First-principles data

crystal	symmetry	method	E_g (QSGW with vertex corrections) [eV]	minimum direct band gap from QSGW with vertex corrections [eV]	lab value
GeInSe	R-3m, no. 166	QSGW with the vertex	1.08	1.08	-
Bi2O3	P-421c	QSGW with the vertex	3.55	3.55	band gap 2.58 eV (β, tetragonal)